Simulation summary

HSE06 run on PbZnLi2O4 (I-42m, tetragonal) finished: calculated band gap E_g = 2.4 eV
r2SCAN run on Sn2Zn3O7 (Cmc21, orthorhombic), neutral H interstitial defect, 48 atoms per supercell finished: largest displacement of a host atom = 0.359 angstrom